strained cells' stresses (r2SCAN) gives La$_2$ZnO$_4$ (P4$_2$/ncm, no. 138) (temperature: 900, bands: hse06, carriers: electrons, doping: 19) a longitudinal elastic modulus (AMSET input) of 202 GPa.
strained cells' stresses (r2SCAN+rVV10) gives TlTeI$_3$ (P1, no. 1) a longitudinal elastic modulus (AMSET input) of 20 GPa.